With r2SCAN+U, we obtain for CrCsNa$_{2}$O$_{4}$ (#121) a size of the Na NMR quadrupolar coupling C$_{Q}$ of 4.13 MHz, a highest zero-field quadrupole resonance frequency of the Na nuclei of 2.06 MHz, a V$_{zz}$(Cr) of 8.47 ×10²¹ V/m², an asymmetry parameter of the electric field gradient at Cr of 0.00, a size of the Cr NMR quadrupolar coupling C$_{Q}$ of 30.7 MHz and a highest zero-field quadrupole resonance frequency of the Cr nuclei of 15.4 MHz.

Calculations on CHf$_{2}$S$_{2}$ (#164) with DFT (r2SCAN) yield a formation energy of -1.4 eV per atom.

With MACE-MPA-0 (machine-learned potential), we obtain for AgAu$_{2}$CaZn$_{2}$ (#164) (-3% equibiaxial strain in (0001), other strain components zero) a lowest ω$_{opt}$(Γ) (< 0 if imaginary) of 59.23 1/cm.

Calculations on Ba$_{4}$OPSb (#107) with hybrid DFT (HSE06) yield a theoretical bandgap of 1.2 eV.